Calculations on MgMnP2O7 (C2) (at 300 kelvin) with r2SCAN+U yield an isochoric heat capacity of 2.46 MJ/(m³ K) and a heat capacity weighted anharmonic linewidth percent of frequency of 6.4.

Calculations on FeGa (R-3m) with PBEsol+DMFT yield a largest lasting moment of a d shell in the paramagnet of 1.417 μB and a largest instantaneous moment of a d shell of 2.127 μB.

With r2SCAN, we obtain for Y3Co7Zn2 (R-3m) a log moment slope with log volume of 0.91 and a hydrostatic bulk modulus of 114 GPa.

With r2SCAN, we obtain for FeNi2Zn (I4/mmm) a field gradient Vzz (Fe) of -0.20 ×10²¹ V/m², a field gradient's asymmetry (Fe) of 0.00, a field gradient Vzz (Ni) of -2.08 ×10²¹ V/m², a field gradient's asymmetry (Ni) of 0.00, a quadrupole coupling size (Ni) of 8.16 MHz and a highest NQR line (Ni) of 4.08 MHz.

With r2SCAN+rVV10, we obtain for Rb2Cu2AuBr6 (C2/m) a quadrupole coupling size (Cu) of 34.7 MHz and a highest NQR line (Cu) of 18.0 MHz.

Calculations on K3Sr(CO3)(PO4) (P2_1/m) with r2SCAN yield a hole mass (at 12° from a) of 11 m_e, a hole mass (along b) of 33 m_e and a hole mass (at 12° from the normal to the ab plane) of 34 m_e.

With HSE06, we obtain for interstitial O in perovskite YGaO3 (Pnma) a transition level above valence band (+1/0) of 0.89 eV, a transition level below conduction band (+1/0) of 4.92 eV, a transition level above valence band (0/-2) of 3.54 eV and a transition level below conduction band (0/-2) of 2.28 eV.

With r2SCAN, we obtain for Ba2Sr2SeSTe2 (Pmm2) (1 + 1 superlattice) a hole mass (harmonic mean over directions) of 0.502 m_e.

With r2SCAN, we obtain for Rb3Eu(PO4)2 (P-3m1) a nearest neighbours (P–O) of 1.51 Å, a nearest neighbours (Eu–O) of 2.31 Å and a nearest neighbours (Rb–O) of 2.71 Å.

With r2SCAN+rVV10, we obtain for C8H20Br2CoO6 (P-1) a mean Bader charge (Co) of 1.34 e, a mean Bader charge (H) of 0.17 e, a mean Bader charge (C) of 0.45 e, a mean Bader charge (O) of -1.16 e and a mean Bader charge (Br) of -0.68 e.

With PBEsol, we obtain for In2PtAg (P4/mmm) a volume of 18.5 Å³/atom.

Calculations on Rh5Zn4Ge (P4/mmm) with r2SCAN yield a resistivity times mean free path along worst axis of 24.1 ×10⁻¹⁶ Ω m².

With r2SCAN, we obtain for Sc4Ni5Zn (P4/mmm) an interband ε2 (0.5 eV) of 82, an interband ε2 (0.75 eV) of 32, an interband ε2 (1 eV) of 17, an interband ε2 (1.25 eV) of 14, an interband ε2 (1.5 eV) of 10 and an interband ε2 (2 eV) of 9.1.

With r2SCAN+rVV10, we obtain for C10H6N2O6Re2 (P2_1/m) an energy above hull of 320 meV/atom, a cohesive energy of 5.52 eV/atom, a density of 3.17 g/cm³ and a formation energy with spin-orbit coupling of -0.372 eV/atom.

With r2SCAN+rVV10, we obtain for Ba4AuI2Br (P2/m) a field gradient Vzz (Br) of -3.04 ×10²¹ V/m², a field gradient's asymmetry (Br) of 0.19, a quadrupole coupling size (Br) of 22.7 MHz and a highest NQR line (Br) of 11.4 MHz.

Calculations on 193Ir Mössbauer spectroscopy of NbCrIr6 (P-6m2) with r2SCAN yield a mean isomer shift against Ir metal of 0.56 mm/s.

With r2SCAN, we obtain for V2WMo (Fm-3m) a colour CIELAB (L*) of 81, a colour CIELAB (a*) of -1, a colour CIELAB (b*) of 1 and a colour CIELAB (C*) of 1.

With r2SCAN, we obtain for Pd4SnB (Cmc2_1) a unscreened plasma energy of free electrons of 4.13 eV, a least unscreened plasma energy over polarisations of 3.50 eV, a lowest plasmon of 13.94 eV, a plasmonic quality −ε1/ε2 at 633 nm of 0.36, a sunlight absorbed by an opaque piece of 40 % and a daylight through a 10 nm film of 32 %.

Calculations on TaRuAs (F-43m) with r2SCAN yield a hole Frohlich coupling of 0.325, a hole polaron binding of 12 meV, a hole polaron mass of 0.68 m_e and a mean longitudinal polar phonon of 37 meV.

Calculations on Y5IrPd2 (Pbam) with r2SCAN yield a wavelength (dip in reflectance) of 460 nm and a reflectance (dip in reflectance) of 34 %.

With HSE06+D3, we obtain for InGaSSe (R3m) ((0001) in-plane biaxial strain of +1.6%, no out-of-plane cell relaxation) a theoretical smallest direct gap of 1.309 eV, an energy relative to the unstrained cell of 4.078 meV/atom and a mean in-plane stress, positive in tension of 1.639 GPa.

Calculations on MgCd2Zn4O7 (Cm) (biaxially strained by +0.5% in the (001) plane) with PBE0 yield a theoretical smallest direct gap of 3.163 eV, an energy relative to the unstrained cell of 0.392 meV/atom and a mean in-plane stress, positive in tension of 1.167 GPa.

With r2SCAN, we obtain for Ba3NbF10 (Cmcm) an energy above hull of 0.0 meV/atom, a cohesive energy of 5.47 eV/atom and a density of 5.26 g/cm³.

Calculations on langasite-type Sr3Fe3TaSi2O14 (at 300 kelvin) with r2SCAN+U yield a cubic forces at classical thermal displacements percent of harmonic of 16, a four phonon percent of heat carrying phonons scattering of 17 and a tunnelling percent of conductivity of 43.

With HSE06, we obtain for Na2AgScCl6 (R3) a theoretical least direct gap of 4.70 eV and a theoretical band gap with spin-orbit coupling of 4.55 eV.

Calculations on a P4/mmm Sr2Nb5O9(001) contact to F-43m GaAs(100), fit 2 with r2SCAN+rVV10 with HSE06 band edges (remark: this method failed a lab check: a barrier's change between two metals on one substrate) yield an electron barrier of 0.612 eV and a hole barrier of 0.694 eV.

Calculations on magnesium selenate (Cmcm) with r2SCAN yield a rms displacement along one axis at 0 K (Mg) of 0.053 Å, a rms displacement along one axis at 0 K (Se) of 0.035 Å and a rms displacement along one axis at 0 K (O) of 0.058 Å.

With r2SCAN+U, we obtain for FeAlO(PO4) (P2_1/c) a magnetic moment of 0.00 μB/atom.

With r2SCAN, we obtain for La2Rh6B (Fm-3m) a unscreened plasma energy of free electrons of 5.40 eV, a lowest plasmon of 11.99 eV, a plasmonic quality −ε1/ε2 at 633 nm of 0.03, a sunlight absorbed by an opaque piece of 41 %, a daylight through a 10 nm film of 27 % and a mean interband ε2 from 800 to 2500 nm of 30.

Calculations on TaNbWMn (F-43m) with r2SCAN yield a permittivity at 633 nm (ε1) of 9.8 and a permittivity at 633 nm (ε2) of 26.

With r2SCAN with HSE06 band edges, we obtain for antisite Sc on the W sublattice in ScWN3 (P2_1/m) (remark: further charges may be stable) a transition level above valence band (+3/+2) of 0.77 eV, a transition level below conduction band (+3/+2) of 1.82 eV, a transition level above valence band (+2/+1) of 1.33 eV, a transition level below conduction band (+2/+1) of 1.26 eV, a transition level above valence band (+1/-3) of 1.60 eV and a transition level below conduction band (+1/-3) of 0.99 eV.

With r2SCAN, we obtain for TlIn5S7 (P2_1/m) a density of 5.41 g/cm³, an energy above competing phases of -6 meV/atom and a cohesive energy of 3.41 eV/atom.